{"formula": "tetragonal Al5PdRh4", "sg": "#123", "xc": "r²SCAN", "mean Bader charge on rhodium atoms [e]": -2.13, "mean Bader charge on palladium atoms [e]": -1.66, "mean Bader charge on aluminum atoms [e]": 2.04}